compound & symmetry & system & theory & remark & result \\
\hline
rhombohedral Ba$_{3}$W$_{2}$O$_{9}$ & R$\bar{3}$c, no. 167 & p-type conduction & r²SCAN with spin–orbit coupling & The holes are so heavy that they may hop rather than move in bands, which the calculation assumes & thermoelectric power at 300 K and a carrier density of 1e+18 cm⁻³ 680 μV/K; thermoelectric power at 300 K and a carrier density of 1e+19 cm⁻³ 481 μV/K; thermoelectric power at 300 K and a carrier density of 1e+20 cm⁻³ 284 μV/K; thermoelectric power at 300 K and a carrier density of 1e+21 cm⁻³ 95 μV/K \\
tetragonal HgAl$_{2}$Te$_{4}$ & I$\bar{4}$, no. 82 & p-type conduction & HSE06 with spin–orbit coupling & - & thermoelectric power at 300 K and a carrier density of 1e+18 cm⁻³ 393 μV/K; thermoelectric power at 300 K and a carrier density of 1e+19 cm⁻³ 221 μV/K; thermoelectric power at 300 K and a carrier density of 1e+20 cm⁻³ 123 μV/K; thermoelectric power at 300 K and a carrier density of 1e+21 cm⁻³ 48 μV/K \\
hexagonal CaIn$_{2}$P$_{2}$ & P6$_{3}$/mmc, no. 194 & p-type conduction & r²SCAN with spin–orbit coupling & The undoped crystal's own electrons and holes change the coefficient by 10 μV/K or more up to 10¹⁸ per cm³ at 900 K, and the second set's often at heavier doping and lower temperature too. Those values hang on the gap, and on giving electrons and holes the same relaxation time. r2SCAN usually makes a gap too narrow & thermoelectric power at 300 K and a carrier density of 1e+18 cm⁻³ 358 μV/K; thermoelectric power at 300 K and a carrier density of 1e+19 cm⁻³ 172 μV/K; thermoelectric power at 300 K and a carrier density of 1e+20 cm⁻³ 48 μV/K \\
RbVO2(IO3)2 & P-1 & holes & r²SCAN with spin–orbit coupling & The holes are so heavy that they may hop rather than move in bands, which the calculation assumes & thermoelectric power at 300 K and a carrier density of 1e+18 cm⁻³ 727 μV/K; thermoelectric power at 300 K and a carrier density of 1e+19 cm⁻³ 528 μV/K; thermoelectric power at 300 K and a carrier density of 1e+20 cm⁻³ 329 μV/K; thermoelectric power at 300 K and a carrier density of 1e+21 cm⁻³ 119 μV/K \\
orthorhombic LiMo$_{2}$O$_{5}$(AsO$_{4}$) & Pmmn, no. 59 & p-type conduction & HSE06 with spin–orbit coupling & - & thermoelectric power at 300 K and a carrier density of 1e+18 cm⁻³ 727 μV/K; thermoelectric power at 300 K and a carrier density of 1e+19 cm⁻³ 528 μV/K; thermoelectric power at 300 K and a carrier density of 1e+20 cm⁻³ 330 μV/K; thermoelectric power at 300 K and a carrier density of 1e+21 cm⁻³ 138 μV/K \\
rhombohedral Li$_{2}$Si & R$\bar{3}$m, no. 166 & p-type conduction & r²SCAN with spin–orbit coupling & The undoped crystal's own electrons and holes change the coefficient by 10 μV/K or more up to 10²¹ per cm³ at 300 K, up to 10²¹ at 600 K and up to 10²¹ at 900 K, and the second set's often at heavier doping and lower temperature too. Those values, of which some even have their sign reversed, hang on the overlap, and on giving electrons and holes the same relaxation time. r2SCAN can close a real gap. HSE06 gives these bands no gap & thermoelectric power at 300 K and a carrier density of 1e+18 cm⁻³ -3 μV/K; thermoelectric power at 300 K and a carrier density of 1e+19 cm⁻³ -3 μV/K; thermoelectric power at 300 K and a carrier density of 1e+20 cm⁻³ -3 μV/K; thermoelectric power at 300 K and a carrier density of 1e+21 cm⁻³ -3 μV/K \\
hexagonal Ca$_{2}$NI & P6$_{3}$/mmc, no. 194 & conduction electrons & r²SCAN with spin–orbit coupling & - & thermoelectric power at 300 K and a carrier density of 1e+18 cm⁻³ -560 μV/K; thermoelectric power at 300 K and a carrier density of 1e+19 cm⁻³ -363 μV/K; thermoelectric power at 300 K and a carrier density of 1e+20 cm⁻³ -177 μV/K; thermoelectric power at 300 K and a carrier density of 1e+21 cm⁻³ -51 μV/K \\
x-Ca2SiO4 & P21/c & electrons & r²SCAN with spin–orbit coupling & - & thermoelectric power at 300 K and a carrier density of 1e+18 cm⁻³ -408 μV/K; thermoelectric power at 300 K and a carrier density of 1e+19 cm⁻³ -217 μV/K; thermoelectric power at 300 K and a carrier density of 1e+20 cm⁻³ -70 μV/K \\
tetragonal MgBeS$_{2}$ & I$\bar{4}$2d, no. 122 & p-type conduction & r²SCAN with spin–orbit coupling & - & thermoelectric power at 300 K and a carrier density of 1e+18 cm⁻³ 594 μV/K; thermoelectric power at 300 K and a carrier density of 1e+19 cm⁻³ 400 μV/K; thermoelectric power at 300 K and a carrier density of 1e+20 cm⁻³ 225 μV/K; thermoelectric power at 300 K and a carrier density of 1e+21 cm⁻³ 95 μV/K \\
Bi3AsTe3 & P21/m & holes & HSE06 with spin–orbit coupling & - & thermoelectric power at 300 K and a carrier density of 1e+18 cm⁻³ -66 μV/K; thermoelectric power at 300 K and a carrier density of 1e+19 cm⁻³ -55 μV/K; thermoelectric power at 300 K and a carrier density of 1e+20 cm⁻³ 47 μV/K; thermoelectric power at 300 K and a carrier density of 1e+21 cm⁻³ 50 μV/K \\
antifluorite Mg$_{2}$Sn & Fm$\bar{3}$m, no. 225 & p-type conduction & r²SCAN with spin–orbit coupling & The undoped crystal's own electrons and holes change the coefficient by 10 μV/K or more up to 10¹⁹ per cm³ at 300 K, up to 10²⁰ at 600 K and up to 10²⁰ at 900 K, and the second set's often at heavier doping and lower temperature too. Those values, of which some even have their sign reversed, hang on the gap, and on giving electrons and holes the same relaxation time. r2SCAN usually makes a gap too narrow. HSE06 gives these bands a gap of 0.03 eV & thermoelectric power at 300 K and a carrier density of 1e+18 cm⁻³ -20 μV/K; thermoelectric power at 300 K and a carrier density of 1e+19 cm⁻³ 129 μV/K; thermoelectric power at 300 K and a carrier density of 1e+20 cm⁻³ 89 μV/K; thermoelectric power at 300 K and a carrier density of 1e+21 cm⁻³ 31 μV/K \\
tetragonal Ag$_{2}$MgGeSe$_{4}$ & I$\bar{4}$, no. 82 & conduction electrons & HSE06 with spin–orbit coupling & - & thermoelectric power at 300 K and a carrier density of 1e+18 cm⁻³ -258 μV/K; thermoelectric power at 300 K and a carrier density of 1e+19 cm⁻³ -97 μV/K; thermoelectric power at 300 K and a carrier density of 1e+20 cm⁻³ -27 μV/K \\